First-principles data

r2SCAN+rVV10 gives CaSnCl4 (calcium tin chloride) (C2/m) a mh* (12° from c*) of 0.77 m_e, an effective mass of holes in the b direction of 1.3 m_e and a m* of holes at 12° from the a-axis of 3.4 m_e.